Simulation summary

formula	symmetry	theory	result
SrCuBi	P4/nmm, #129	DFT (PBEsol)	volume of the conventional unit cell 158.0 Å³; number of atoms in the cell 6
Cd3Hg2S4Se	I-4m2, #119	Stillinger-Weber (force field)	volume of the conventional unit cell 510.6 Å³; number of formula units Z 2